Computed values

- Ti2ON (001) [P4/mmm, tetragonal]: r²SCAN surface formation energy 1.28 J/m²
- Pd4YGe [Pmma, orthorhombic]: r²SCAN perceptual lightness L* 80, a* (CIELAB colour) 1, yellowness (b*) 0.00, CIELAB chroma C* 1
- YLaAsTe [R3m, rhombohedral]: r2SCAN+rVV10 per-atom electron population of the occupied La(5d) states 2.1, per-atom electron population of the occupied La(4f) states 0.2, centre of gravity of the occupied La 4f states with respect to the Fermi energy -2.31 eV, per-atom electron population of the occupied Y(4d) states 2.0, per-atom electron population of the occupied As(4s) states 1.5, centre of gravity of the occupied As 4s states with respect to the Fermi energy -10.96 eV
- Mg5Sc2N [R-3m, rhombohedral], spin-orbit: if heavy: r²SCAN ρ(300 K) for 8 nm × 8 nm wire (r2SCAN, SOC-corrected where applicable) 24.1 μΩ·cm
- W4AuGeC2 [P-6m2]: PBEsol lowest q = 0 optical phonon frequency ν_opt (minus sign if imaginary) 55.75 cm⁻¹
- gadolinium pyrosilicate (Gd2Si2O7) [P2_1/c, monoclinic], absolute temperature 300 K: r²SCAN intragrain lattice thermal conductivity along a for a grain size of 100 nm 3.0 W/mK, intragranular κ_lat along the b axis (grain size 100 nm) 2.9 W/mK, lattice thermal conductivity along the c axis within a single 100 nm grain 3.2 W/mK
- Ti4SnC2As [P-6m2]: r²SCAN Vzz(Sn) -31.0 ×10²¹ V/m², electric field gradient asymmetry η at the tin nucleus 0.00, Vzz(C) 0.15 ×10²¹ V/m², electric field gradient asymmetry η at the carbon nucleus 0.00, Vzz(As) -9.33 ×10²¹ V/m², electric field gradient asymmetry η at the arsenic nucleus 0.00
- Ni2ZrHf [Amm2, orthorhombic]: r²SCAN partial DOS of Hf 5d states at EF per eV and Hf atom 0.55, partial DOS of Zr 4d states at EF per eV and Zr atom 0.63, partial DOS of Ni 3d states at EF per eV and Ni atom 0.20
- MnCr3V6 [P2_1/m, monoclinic]: r²SCAN partial DOS of V 3d states at EF per eV and V atom 0.68, partial DOS of Cr 3d states at EF per eV and Cr atom 0.55, partial DOS of Mn 3d states at EF per eV and Mn atom 0.37
- amorphous As37Ag5S58: r2SCAN+rVV10 (remark: a learned potential made the glass) isochoric specific heat capacity from harmonic phonons at 100 K 0.277 J/g·K, isochoric specific heat capacity from harmonic phonons at 150 K 0.353 J/g·K, isochoric specific heat capacity from harmonic phonons at 200 K 0.397 J/g·K, isochoric specific heat capacity from harmonic phonons at 250 K 0.423 J/g·K, isochoric specific heat capacity from harmonic phonons at 300 K 0.439 J/g·K, isochoric specific heat capacity from harmonic phonons at 400 K 0.457 J/g·K
- La2Ga2O2Se3S [Pmc21]: PBEsol (remark: doubtful) harmonic mean of the directional hole effective masses 0.468 mₑ
- C20H19ClN2O [P1, triclinic]: r2SCAN+rVV10 shifted to the HSE06 gap long-wavelength refractive index 1.82, high-frequency dielectric constant ε∞ 3.32, refractive index n (λ = 589 nm) 1.88, Δn(λ → ∞) 0.263, birefringence Δn at 589 nm 0.322, Abbe's number 17
- Cu4NaS4 [P-3m1, trigonal]: r²SCAN avg. Bader charge (Na) 0.86 e, avg. Bader charge (Cu) 0.50 e, avg. Bader charge (S) -0.72 e
- SnAg2CaS4 [I-42m, tetragonal]: r2SCAN+rVV10 (remark: has imaginary modes) maximum imaginary frequency in the phonon spectrum (given as negative) -27 cm⁻¹, phonon cut-off frequency ν_max 376 cm⁻¹, frequency of the highest longitudinal optical (LO) mode at the Γ point 376 cm⁻¹
- VAuAg2S4 (100) [I-42m, tetragonal], 11.1 Å thin film: PBEsol computed minimum direct band gap 0.453 eV
- WTa5 [Cmmm, orthorhombic]: r²SCAN density of electronic states g(E) within roughly 0.4 eV on either side of the Fermi level 1.063 states/eV per atom, frequency of the highest optical mode at Γ in the computed cell 180.4 cm⁻¹